First-principles data

Formula; Symmetry; Theory; Result
CuBeP; #129; DFT-r2SCAN; "energy above the convex hull 15 meV per atom; cohesive energy E_c 3.92 eV/atom; ρ 4.60 g/cc"
ordered ZrI₂.₅Cl₀.₅; #38; r2SCAN+rVV10; "energy above the convex hull 10 meV per atom; cohesive energy E_c 3.84 eV/atom; ρ 4.76 g/cc; formation energy with SOC -1.256 eV/atom"